Computed values

tetragonal CuMo7 intermetallic [P4/mmm] was studied in r2SCAN meta-GGA, where its volume of the unit cell equals 122.7 Å³ and its number of formula units Z equals 1.